{"formula": "Ti3SiO4", "sg": "Imm2", "xc": "PBEsol", "conventional cell volume [Å³]": 163.3, "number of formula units Z": 2, "volume per atom [Å³]": 10.21}
{"formula": "MgZn2GaN3", "sg": "P6_3mc", "xc": "r2SCAN", "unit cell volume (14 atoms) [Å³]": 164.1, "volume per atom [Å³]": 11.72}